Calculated properties

1. Cu$_6$Sr$_2$Sb$_5$ (I4/mmm): DFT (r2SCAN) E_above_hull 62 meV/atom, energy of cohesion 3.38 eV per atom, density of states at the Fermi level 0.23 per eV per atom, bare Sommerfeld coefficient 7.2 mJ/(mol K²), ρ 6.85 g/cm3, spin-orbit-corrected formation energy per atom -0.324 eV per atom
2. CrAg$_3$O$_6$ (Cmc2$_1$): DFT (r2SCAN) E_above_hull 74 meV/atom, energy of cohesion 3.69 eV per atom, density of states at the Fermi level 0.24 per eV per atom, bare Sommerfeld coefficient 5.6 mJ/(mol K²), ρ 5.69 g/cm3
3. eta-carbide Mn$_3$W$_3$C: DFT (r2SCAN) E_above_hull 68 meV/atom, energy of cohesion 5.87 eV per atom, density of states at the Fermi level 0.41 per eV per atom, bare Sommerfeld coefficient 6.79 mJ/(mol K²), ρ 13.54 g/cm3, spin-orbit-corrected formation energy per atom 0.026 eV per atom
4. Cr$_2$MnMgSe$_6$ (R3): DFT (r2SCAN) E_above_hull 88 meV/atom, energy of cohesion 3.55 eV per atom, density of states at the Fermi level 0.03 per eV per atom, bare Sommerfeld coefficient 0.8 mJ/(mol K²), ρ 5.28 g/cm3